Simulation summary

## AgBiP2S6 (space group P-1), P vacancy, site 2i at 0.06 0.39 0.93, in the growth that favours it most
r2SCAN+rVV10 with HSE06 band edges results
remark: further charges may be stable
defect formation energy ΔH_D,q (q = +1, E_F = E_V): 0.29 eV
defect formation energy ΔH_D,q (q = 0, E_F = E_V): 1.74 eV
defect formation energy ΔH_D,q (q = -1, E_F = E_V): 2.34 eV
defect formation energy ΔH_D,q (q = -2, E_F = E_V): 4.97 eV
defect formation energy ΔH_D,q (q = -3, E_F = E_V): 5.83 eV

## Ba4Ta2WO12 (space group R3m)
r2SCAN results
maximum squared thickness-shear coupling factor: 0.4 %
maximum clamped-film piezoelectric constant e_31,f: 0.34 C m⁻²
(e_31,f²/ε)_max: 0.22 GPa